{"formula": "Y2InTe4", "sg": "R-3m", "xc": "optB86b-vdW", "density [g/cm³]": 5.70, "energy above competing phases [meV/atom]": 86, "states at Fermi level [per eV per atom]": 0.60}